First-principles data

At the BSE on r2SCAN level, Ba2GeP2 in P21/c, No. 14 shows a phosphorus K-edge XANES linear dichroic signal of 0.23 Mb and a redshift of the first phosphorus K-edge peak from the conduction band onset by the Bethe-Salpeter equation of -0.2 eV.